First-principles data

## tetragonal BaRuIrGe<sub>2</sub> (space group I-4m2)
DFT-LDA results
cell volume: 197.7 Å³
number of atoms in the cell: 10
volume per atom: 19.77 Å³

## monoclinic GeSn<sub>2</sub>N<sub>4</sub> (space group P2<sub>1</sub>/m)
DFT (PBEsol) results
cell volume (Z = 2): 219.8 Å³